First-principles data

According to rVV10, CClN (#44) has a cell volume of 123.3 Å³ and a number of formula units Z of 2.

At the GGA-PBE level, InGaPSb (P3m1) shows a volume of the conventional unit cell of 113.4 Å³ and a number of formula units Z of 1.

At the GGA-PBEsol level, PbNiC2O6 (#166) shows a unit cell volume (hexagonal axes) of 339.1 Å³ and a number of formula units Z of 3.

According to GGA-PBEsol, hafnium titanium nitride (HfTi2N) (#36) has a cell volume V (16 atoms) of 232.1 Å³.

At the r2SCAN meta-GGA level, SbBO3 (#9) shows a unit-cell volume of 304.4 Å³ and a number of atoms in the cell of 20.

According to r2SCAN meta-GGA, Ca2Rh5B2Bi (#127) has a cell volume of 302.4 Å³ and a number of formula units Z of 2.

According to GGA-PBEsol, intermetallic Ti2NbWCo2 (#139) has a volume of the unit cell (Z = 4) of 337.5 Å³.

At the PBE+U level, europium zinc germanide (Eu2Zn6Ge3) (#189) shows a unit cell volume (11 atoms) of 221.5 Å³.